Compound & Symmetry & Functional & Result \\
\hline
In2AlN3 & Immm & DFT (PBEsol) & unit cell volume (Z = 2) 134.8 Å³ \\
tetragonal PbTeO3 & - & r²SCAN+rVV10 & unit cell volume 333.4 Å³; number of formula units Z 4; volume per atom 16.67 Å³ \\
GaIr3Se5 & Pmn21 & r²SCAN+rVV10 & unit cell volume 334.1 Å³; number of formula units Z 2 \\
cubic Ca3GeN & Pm-3m, no. 221 & SevenNet-l3i5 (machine-learned potential) & unit cell volume (5 atoms) 112.3 Å³ \\
SiGeN2O & Cc & MACE-MPA-0 (machine-learned potential) & unit cell volume (20 atoms) 264.5 Å³; volume per atom 13.23 Å³ \\
hexagonal Li2NiP & P63/mmc, no. 194 & DFT (r2SCAN) & unit cell volume 101.9 Å³; number of atoms in the cell 8; volume per atom 12.74 Å³ \\
orthorhombic PdNi3 & Pmmm, no. 47 & MACE-MPA-0 (machine-learned potential) & unit cell volume 48.55 Å³; number of atoms in the cell 4; volume per atom 12.14 Å³ \\
orthorhombic Mn5Ni & Amm2, no. 38 & DFT (r2SCAN) & unit cell volume (12 atoms) 124.5 Å³ \\
orthorhombic BaLaNO & Pca21, no. 29 & DFT (r2SCAN) & unit cell volume (Z = 4) 373.4 Å³ \\
monoclinic Y5ZrN6 & C2/m, no. 12 & DFT (r2SCAN) & unit cell volume (Z = 2) 338.4 Å³; volume per atom 14.10 Å³ \\
monoclinic CuCd(SeO3)2 & P21/c, no. 14 & r²SCAN+U & unit cell volume 571.2 Å³; number of formula units Z 4; volume per atom 14.28 Å³ \\
trigonal HfSSe & P3m1, no. 156 & DFT-LDA & unit cell volume 65.44 Å³; number of formula units Z 1 \\